Formula, Theory, "Phonon mean free path at 50% cumulative lattice thermal conductivity at room temperature (BTE, HSE06) [nm]", "4-phonon scattering normalised by total scattering for heat-transporting modes at room temperature (phonon Boltzmann equation, HSE06 hybrid DFT) [%]"
C5A3 (C5A3), hybrid DFT (HSE06), 24.1, 14.5